{"formula": "SrCaRu2O6", "sg": "#121", "xc": "r²SCAN", "volume of the conventional unit cell [Å³]": 236.8, "number of formula units Z": 2}
{"formula": "Zn4SiGe3N8", "sg": "#1", "xc": "GGA-PBEsol", "cell volume [Å³]": 176.6, "number of formula units Z": 1}
{"formula": "Sc2Pt", "sg": "#62", "xc": "PET-MAD-S 1.6 (machine-learned potential)", "cell volume (Z = 4) [Å³]": 242.6, "volume per atom [Å³]": 20.22}
{"formula": "simple cubic Sb", "xc": "LAK", "unit cell volume [Å³]": 31.50, "number of atoms in the cell": 1}
{"formula": "Sn2GeSiO8", "sg": "#47", "xc": "GGA-PBE", "unit cell volume [Å³]": 130.0, "number of formula units Z": 1}
{"formula": "HfV2Co", "sg": "#31", "xc": "r²SCAN", "volume of the unit cell (24 atoms) [Å³]": 349.2}
{"formula": "Fr2MoOBr5", "sg": "#107", "xc": "GGA-PBEsol", "cell volume [Å³]": 614.1, "number of atoms in the cell": 18}
{"formula": "TaMoN", "sg": "#8", "xc": "r²SCAN", "cell volume [Å³]": 75.91, "number of atoms in the cell": 6}
{"formula": "Si-I", "xc": "r2SCAN+rVV10", "volume of the unit cell (8 atoms) [Å³]": 160.2}
{"formula": "YNi4Ge", "sg": "Cmmm", "xc": "PET-OMat-S (machine-learned potential)", "unit cell volume [Å³]": 168.4, "number of atoms in the cell": 12}
{"formula": "Cs2ZnInBi2", "sg": "#115", "xc": "r2SCAN+rVV10", "cell volume V (6 atoms) [Å³]": 229.7}
{"formula": "Ca2BiF", "sg": "#63", "xc": "r²SCAN", "unit cell volume [Å³]": 402.6, "number of formula units Z": 4, "volume per atom [Å³]": 25.16}
{"formula": "RuB", "sg": "#194", "xc": "r²SCAN", "cell volume (Z = 2) [Å³]": 40.32}
{"formula": "GaIn3N4", "sg": "#31", "xc": "GFN1-xTB (tight binding)", "cell volume V [Å³]": 257.3, "number of formula units Z": 2}
{"formula": "SrLa2ZrO6", "sg": "#148", "xc": "r²SCAN", "unit-cell volume (hexagonal axes, Z = 3) [Å³]": 481.0}
{"formula": "PdIn2", "sg": "#129", "xc": "r²SCAN", "cell volume V [Å³]": 126.6, "number of atoms in the cell": 6}
{"formula": "RbKTl2Br2Cl2", "sg": "#10", "xc": "mBEEF", "cell volume [Å³]": 299.0, "number of formula units Z": 1}
{"formula": "La2Ce5O10Te2", "sg": "#139", "xc": "GGA-PBE", "cell volume V [Å³]": 682.9, "number of atoms in the cell": 38, "volume per atom [Å³]": 17.97}
{"formula": "Sc2O2ClBr", "sg": "P4mm", "xc": "r²SCAN", "unit cell volume (6 atoms) [Å³]": 106.1, "volume per atom [Å³]": 17.69}
{"formula": "SnPb5Si2", "sg": "#8", "xc": "GGA-PBE", "cell volume (Z = 2) [Å³]": 576.8, "volume per atom [Å³]": 36.05}
{"formula": "Co2PI", "sg": "P-6m2", "xc": "GGA-PBE", "unit cell volume (Z = 1) [Å³]": 63.94}
{"formula": "MoSeTe", "sg": "#160", "xc": "PBE+D3(BJ)", "conventional cell volume (hexagonal axes, 9 atoms) [Å³]": 194.7}
{"formula": "Mg12S23", "sg": "#143", "xc": "HSE", "volume of the unit cell [Å³]": 671.3, "number of atoms in the cell": 35}
{"formula": "CoAuTl2Al2", "sg": "#166", "xc": "GGA-PBE", "conventional cell volume (hexagonal axes) [Å³]": 390.0, "number of formula units Z": 3}